Task: estimate the DFT-HSE06 result for Cs3RbAu2HCl (space group Pm).
Answer: unit-cell volume 349.9 Å³ and number of atoms in the cell 8

Q: What does DFT-r2SCAN give for V7Cr (space group I4/mmm)?
A: The volume of the unit cell is 207.6 Å³ and the number of atoms in the cell is 16.

Task: estimate the DFT-PBE result for ZnBaSbH (space group P4/nmm).
Answer: unit cell volume (8 atoms) 192.6 Å³

Task: estimate the DFT-r2SCAN result for PtGe64 (space group R-3m).
Answer: unit cell volume (hexagonal axes) 4442 Å³ and number of atoms in the cell 195

Q: What does DFT-PBEsol give for MnCo (space group P-3m1)?
A: The cell volume V is 129.9 Å³ and the number of atoms in the cell is 12.

Task: estimate the DFT-PBE result for AlTi4SiC2 (space group Pm).
Answer: volume of the unit cell (Z = 1) 108.2 Å³

Q: What does r2SCAN+U give for Mo2Ca3Si3O12 (space group Ia-3d)?
A: The volume of the conventional unit cell is 1854 Å³, the number of formula units Z is 8 and the volume per atom is 11.59 Å³.

Task: estimate the HSEsol result for LuSc22MoSe24S24 (space group P1).
Answer: volume of the unit cell 1508 Å³ and number of atoms in the cell 72

Task: estimate the PET-OMat-S (machine-learned potential) result for In4Au (space group C2/m).
Answer: unit-cell volume (10 atoms) 262.2 Å³ and volume per atom 26.22 Å³

Task: estimate the MACE-MPA-0 (machine-learned potential) result for SnHfSi2O8 (space group Immm).
Answer: volume of the conventional unit cell 245.1 Å³, number of formula units Z 2 and volume per atom 10.21 Å³

Q: What does r2SCAN+rVV10 give for EuGe2-type CaSi2 (space group P-3m1)?
A: The volume of the conventional unit cell (3 atoms) is 63.66 Å³.

Task: estimate the N12 result for CaIr2SiPb (space group I4mm).
Answer: volume of the unit cell 193.8 Å³, number of atoms in the cell 10 and volume per atom 19.38 Å³

Q: What does DFT-PBEsol give for Au6Fr2Se3S (space group Cm)?
A: The unit cell volume (24 atoms) is 723.1 Å³.

Task: estimate the rSCAN result for Cs2H2FBr3 (space group Fmm2).
Answer: unit cell volume (Z = 4) 1032 Å³

Q: What does r2SCAN+rVV10 give for In2Bi (space group P63/mmc)?
A: The unit cell volume is 169.7 Å³ and the number of atoms in the cell is 6.

Q: What does DFT-HSE06 give for Bi2Ba3TeO9 (space group P-3c1)?
A: The unit cell volume is 492.6 Å³ and the number of atoms in the cell is 30.

Task: estimate the WC result for GaIn3As4 (space group R3m).
Answer: cell volume V (hexagonal axes) 657.2 Å³ and number of formula units Z 3

Q: What does SevenNet-0 (machine-learned potential) give for CuGdOSe (space group P4/nmm)?
A: The unit cell volume is 135.9 Å³, the number of formula units Z is 2 and the volume per atom is 16.99 Å³.

Task: estimate the SevenNet-l3i5 (machine-learned potential) result for BiAgO3 (space group R-3).
Answer: volume of the unit cell (hexagonal axes, 30 atoms) 461.5 Å³

Q: What does PET-OMat-S (machine-learned potential) give for Cu6NbY2 (space group P6/mmm)?
A: The unit cell volume (Z = 1) is 147.4 Å³ and the volume per atom is 16.38 Å³.

Task: estimate the DFT-r2SCAN result for Zn2HfO4 (space group C2/m).
Answer: unit cell volume 177.2 Å³ and number of atoms in the cell 14

Q: What does HISS give for V3AlO6 (space group R3) (remark: not the ground state)?
A: The unit cell volume (hexagonal axes, Z = 3) is 289.4 Å³.

Task: estimate the r2SCAN+U result for Cr4F11 (space group C2/c).
Answer: volume of the conventional unit cell (60 atoms) 807.6 Å³

Q: What does vdW-DF-cx give for AuCaAs (space group P6_3/mmc)?
A: The unit cell volume (6 atoms) is 133.5 Å³.

Q: What does MACE-MPA-0 (machine-learned potential) give for Ga5CoSc (space group P4/mmm)?
A: The unit cell volume (Z = 1) is 114.1 Å³.

Task: estimate the DFT-r2SCAN result for VN (space group I4/mmm).
Answer: volume of the unit cell (Z = 2) 34.61 Å³

Q: What does r2SCAN+rVV10 give for Na3Sr3AlP4 (space group P63mc)?
A: The volume of the conventional unit cell (22 atoms) is 557.0 Å³.

Q: What does r2SCAN+D3(BJ) give for Zr2N (space group P-31m)?
A: The cell volume V is 142.3 Å³ and the number of atoms in the cell is 9.

Q: What does DFT-r2SCAN give for Ti2C (space group Fd-3m)?
A: The volume of the conventional unit cell (48 atoms) is 641.3 Å³.

Task: estimate the DFT-HSE06 result for TaCuAgLiTe4 (space group P222).
Answer: unit cell volume (Z = 1) 257.8 Å³

Task: estimate the DFT-PBEsol result for TiC (space group P6_3/mmc).
Answer: unit cell volume 47.27 Å³, number of formula units Z 2 and volume per atom 11.82 Å³

Q: What does SevenNet-l3i5 (machine-learned potential) give for GeSc2HfO6 (space group P-6m2)?
A: The unit cell volume (Z = 1) is 130.2 Å³ and the volume per atom is 13.02 Å³.